Simulation summary

| Crystal | Symmetry | Theory | Remark | Total spin moment [μB/formula unit] |
|---|---|---|---|---|
| Be8Si7CAs4P12 | P1 | HSE06 | - | 0.00 |
| MnTcO4F | C2/m | r2SCAN+U | - | 0.00 |
| tetragonal LiAuO2 | I4122 | r2SCAN | - | 0.00 |
| Mn2Ga5 | P4/mbm | HISS | - | 7.27 |
| tetragonal GdY2Cd3 | P4/mmm | r2SCAN | - | 8.06 |
| monoclinic NbSe2I2 | C2/m | r2SCAN+D4 | - | 0.00 |
| orthorhombic CsCu5S3 | - | PBE | - | 0.00 |
| orthorhombic BaHf5Sn3 | Pmmm | r2SCAN | - | 0.00 |
| triclinic Cr7(PO4)6 | P-1 | r2SCAN+U | - | 0.00 |
| hexagonal Li4Zn5Si3 | P-6m2 | r2SCAN+rVV10 | - | 0.00 |
| tetragonal EuAgSeF | P4/nmm | r2SCAN | - | 6.99 |
| monoclinic Sn2Cr3Te8 | C2/m | r2SCAN | another spin order may be lower | 8.24 |
| CuAu-type NiPt | - | vdW-DF-C09 | - | 1.03 |
| orthorhombic TiCoCu2 | Pmmm | RPBE | - | 0.44 |
| orthorhombic sodium iron trifluoride | Cmcm | PBE | - | 0.00 |
| orthorhombic CsCuMo3O10 | Pnma | r2SCAN+U | - | 0.00 |